Calculated properties

Formula & Symmetry & Functional & Remark & Heat of formation [eV/atom] \\
\hline
AuCAs & Pm & r2SCAN+rVV10 & - & 0.03 \\
Ta2NiAu & P4mm & r2SCAN-L & doubtful: it includes the strain energy of another functional's geometry & -0.12 \\
indium orthovanadate-III & - & optB88-vdW & - & -2.25 \\
La3TiAs5 & P63/mcm & r2SCAN & - & -1.44 \\
Bi2IrSe5 & P-3m1, trigonal & r2SCAN+rVV10 & - & -0.24 \\
Co2Fe3Mo5O30Sr10 & P-1, triclinic & r2SCAN+U & - & -2.53 \\
GeRaTe4Tl2 & P-42_1c, tetragonal & r2SCAN & - & -0.70 \\
YV2Al4 & I4/mmm & r2SCAN & - & -0.44 \\